Simulation summary

compound	functional	remark	valence offset (film less substrate) [eV]	conduction offset (film less substrate) [eV]
I-42d CdSiAs<sub>2</sub>(101) on I-42d MgSiAs<sub>2</sub>(101), lattice match 2	r2SCAN+rVV10	not checked against measurements	0.38	0.05
C2/c SrSiO<sub>3</sub>(10-1) on P-3m1 HfS<sub>2</sub>(0001)	r2SCAN+rVV10 with HSE06 band edges	-	-2.02	2.59
P-4m2 InGaP<sub>2</sub>(100) [zincblende (110)] on Pm-3m SrTiO<sub>3</sub>(110)	r2SCAN+rVV10 with HSE06 band edges	-	2.94	1.39
P4/ncc Sr<sub>3</sub>SiO<sub>5</sub>(101) on C2/c Y<sub>2</sub>SiO<sub>5</sub>(10-1)	r2SCAN+rVV10 with HSE06 band edges	-	0.68	-0.27